Crystal, Space group, System, Theory, Remark, Result
GeSi3, P3m1, -, AM05, -, hole mass (harmonic mean over directions) 0.203 m_e
Nowotny–Juza LiZnP, -, -, DFT-PBEsol, -, hole mass (harmonic mean over directions) 0.220 m_e
β-cristobalite SiO2, I-42d, +2% uniaxial strain along [001], WC, -, hole mass (harmonic mean over directions) 3.202 m_e
ordered In0.5Ga0.5P, "P3m1, #156", constrained to the InAlP2 lattice, DFT-PBEsol, -, hole mass (harmonic mean over directions) 0.186 m_e
BeAl2C2, "P-3m1, #164", -, DFT (LDA), -, hole mass (harmonic mean over directions) 0.528 m_e
LaInO3, P3m1, -, DFT-PBEsol, doubtful, hole mass (harmonic mean over directions) 3.106 m_e
BeZnS2, P-4m2, -2.4% uniaxial strain along [001], DFT-PBEsol, -, hole mass (harmonic mean over directions) 0.429 m_e; shear modulus (Hill average) 46.41 GPa; Young's modulus (Hill average) 119.0 GPa; elastic constant C11 158.3 GPa; elastic constant C12 40.20 GPa
2H-LiNbS2, "P63/mmc, #194", pressure: 3 GPa, DFT-PBEsol, -, hole mass (harmonic mean over directions) 0.562 m_e
cubic BAs, "F-43m, #216", biaxially strained by -3% in the (001) plane, DFT-r2SCAN, -, "hole mass (harmonic mean over directions) 0.213 m_e; energy relative to the unstrained cell 27.78 meV/atom; mean in-plane stress, positive in tension -11.07 GPa"
cubic BaZrO3, Pm-3m, -, DFT-PBE, doubtful, hole mass (harmonic mean over directions) 1.266 m_e
ZrPb4Ge5, "I-4, #82", -, DFT (LDA), doubtful: the gap is so narrow that the bands may be inverted, hole mass (harmonic mean over directions) 0.716 m_e
MgZnSnO4, Imma, at 3 GPa, DFT-PBEsol, doubtful, hole mass (harmonic mean over directions) 1.532 m_e